First-principles data

LaPt4Pd in P-6m2 by r2SCAN+SOC => formation energy -0.8 eV/atom
SrScTiPt2 in I-4m2 by r²SCAN => formation energy -0.9 eV/atom
InSnCu2 in P-6m2, 3/3 superlattice by PET-OMAD-S (machine-learned potential) => formation energy 0.0 eV/atom
VCrIr3Co3 in P-6m2 by optB88-vdW (remark: doubtful: it includes the strain energy of another functional's geometry) => formation energy -0.2 eV/atom
CsYCoBr6 in C2 by r2SCAN+U+rVV10 => formation energy -1.6 eV/atom
Ti2NbIr in P42/mmc by r²SCAN => formation energy -0.6 eV/atom
BaCaF2 in R-3m by r²SCAN => formation energy -3.1 eV/atom
Li3TbDy2Se6 in C2/m by r²SCAN => formation energy -2.0 eV/atom
La2Au6In in Fm-3m by MS2 (remark: doubtful: it includes the strain energy of another functional's geometry) => formation energy -0.5 eV/atom
RbNa2TmF6 in R3 by r²SCAN => formation energy -3.6 eV/atom
Cu2TlInSe4 in I-4, 1/1 superlattice by PET-OMat-S (machine-learned potential) => formation energy -0.3 eV/atom
KAuSe2O8 in P-1 by GGA-PBEsol => formation energy -0.8 eV/atom